Computed values

| compound | space group | functional | remark | result |
|---|---|---|---|---|
| BaNiN (barium nickel nitride) | P4/mmm | r2SCAN | - | second-order elastic constant C$_{11}$ 116 GPa; second-order elastic constant C$_{12}$ 58.5 GPa; second-order elastic constant C$_{13}$ 19.8 GPa; second-order elastic constant C$_{33}$ 417 GPa; second-order elastic constant C$_{44}$ 17.5 GPa; second-order elastic constant C$_{66}$ 50.2 GPa |
| Ag$_2$CdGeTe$_2$Se$_2$ | Fmm2 | r2SCAN+rVV10 | - | imaginary part of the interband dielectric function at 0.5 eV 1.9; imaginary part of the interband dielectric function at 0.75 eV 2.6; imaginary part of the interband dielectric function at 1 eV 3.8; imaginary part of the interband dielectric function at 1.25 eV 3.4; imaginary part of the interband dielectric function at 1.5 eV 4.4; imaginary part of the interband dielectric function at 2 eV 4.9 |
| LiMgPdSn-type MnFeCoGa | - | r2SCAN+DMFT at 600 K with a fixed double counting | - | magnetic-ion share of the DMFT DOS at the gap edge where that share is smaller (0 if gapless or if a wide band sets the gap) 0.00 %; DMFT lasting moment m averaged over the Fe sites 0.81 Bohr magnetons |
| Sr$_2$Pd$_3$P$_3$ (strontium palladium phosphide) | Immm | r2SCAN + spin-orbit coupling | The undoped crystal's own electrons and holes change the coefficient by 10 μV/K or more up to 10²¹ per cm³ at 300 K, up to 10²¹ at 600 K and up to 10²¹ at 900 K, and the second set's often at heavier doping and lower temperature too. Those values, of which some even have their sign reversed, hang on the overlap, and on giving electrons and holes the same relaxation time. r2SCAN can close a real gap | n$_i$(300 K) 3.8e+21 per cm³; n$_i$(600 K) 3.8e+21 per cm³; n$_i$(900 K) 3.8e+21 per cm³ |